First-principles data

1. BaBi(BF4)F6 (Pnma): DFT (r2SCAN) magnitude of C$_Q$(Bi) 25.0 MHz, highest NQR transition frequency for Bi 3.94 MHz, boron electric field gradient (V$_{zz}$) 0.072 ×10²¹ V/m², B quadrupolar asymmetry parameter η$_Q$ 0.02, magnitude of C$_Q$(B) 0.071 MHz, highest NQR transition frequency for B 0.035 MHz